Simulation summary

We ran VASP (PBEsol with hybrid band edges) on GaAs:Be ([Be] = 10^18.4 cm⁻³, growth temperature 1000 °C, anion share 0.7) (remark: in holes, at the solubility limit) and found that its log10 doping limit (cm⁻³) is 20.36.
When GaAs with dopant densities of 10^19 cm⁻³ for Mg and 10^18.2 cm⁻³ for Te after growth at 600 °C with anion share 0.55 is calculated with VASP (PBEsol) (remark: in holes, at the solubility limit), the log10 doping limit (cm⁻³) is 17.88.
We ran our DFT code (r2SCAN) on InSe, doped with 10^17.45 cm⁻³ Cd, grown at 650 °C with anion share 1 (remark: in holes, at the solubility limit) and found that its log10 doping limit (cm⁻³) is 17.44.